First-principles data

At the N12 level, orthorhombic MgNiAl2 in Cmcm shows a cell volume of 243.9 Å³ and a number of formula units Z of 4.

At the HISS level, orthorhombic Ir2NiCoAl4 in Cmmm shows a cell volume (16 atoms) of 196.3 Å³.

At the DFT (r2SCAN) level, monoclinic Ba2SnPbO6 in C2/m shows a cell volume of 298.6 Å³ and a number of formula units Z of 2.

At the DFT (r2SCAN) level, kappa-aluminum oxide shows a cell volume of 359.2 Å³ and a number of formula units Z of 8.

According to DFT (r2SCAN), BaSrCa2Pt in P4/mmm has a cell volume of 201.8 Å³ and a number of formula units Z of 1.

At the r2SCAN+rVV10 level, orthorhombic Ta32Se5S8 in Imm2 shows a cell volume (90 atoms) of 1601 Å³.

According to DFT (r2SCAN), orthorhombic PtPb4 in Ccce has a cell volume (Z = 4) of 555.8 Å³ and a volume per atom of 27.79 Å³.

According to Stillinger-Weber (force field), tetragonal Cd2HgTe3 in P-4m2 has a cell volume of 406.6 Å³ and a number of formula units Z of 2.

According to MS-B86bl, tetragonal YAu2Ga2 in I4/mmm has a cell volume (10 atoms) of 196.6 Å³.

At the DFT-PBE level, In2Te2S in Cm shows a cell volume (Z = 2) of 347.2 Å³ and a volume per atom of 34.72 Å³.

At the DFT-PBEsol level, Pb4SSe3 in P4/mmm shows a cell volume (8 atoms) of 222.1 Å³.

According to DFT (LDA), tetragonal CFN in I4mm has a cell volume of 85.81 Å³ and a number of formula units Z of 2.